Simulation summary

| Compound | Space group | Case | Theory | Result |
|---|---|---|---|---|
| triclinic Rb₂Sn₄O₇ | #2 | - | r²SCAN | convex hull distance ΔE_hull 0.0 meV/atom; atomisation energy per atom 4.36 eV/atom; crystal density 5.49 g/cc; formation energy with SOC -1.703 eV/atom |
| MgCN2 | R-3m | (11-20) surface, 8.2 Å film | HSE | mean nearest-neighbour distance 1.441 Å; film thickness (nucleus to nucleus) 6.629 Å; minimum interatomic distance 1.215 Å |
| monoclinic Zr₄RhPd₃ | #6 | - | r²SCAN | calculated E_gap 0.00 eV |
| CuRhF6 | R-3 | - | HSE | calculated min. direct gap 1.09 eV |
| orthorhombic Sr₅Fe₅O₁₄ | #47 | - | r²SCAN+U | shear modulus 86.4 GPa; Young modulus 218 GPa; Poisson's coefficient ν 0.26; crystal density 5.43 g/cc; bulk modulus (K) 151 GPa; universal anisotropy index (5G_V/G_R + K_V/K_R − 6) 0.05 |
| orthorhombic CdZn₄Se₄S | #44 | Li dopant on a Zn site, 4d site at (0, 0.4, 0.02), at the chemical potential limit giving the lowest defect formation energy | r²SCAN with HSE06 band edges | energy of defect formation with the Fermi level at the gap centre 0.09 eV |
| Pnma SrNbO3(100) on P21/m Ta2Se3(10-1) | - | - | r²SCAN+rVV10 | ideal work of separation 1.10 J/m2; shortest interatomic distance across the interface 2.59 Å; V_CPD -2.32 eV |
| 3R-MoSeS | R3m | Se on S's site, in the growth that favours it most | r²SCAN+rVV10 with HSE06 band edges | defect formation energy at the valence band maximum (q = 0) 0.01 eV |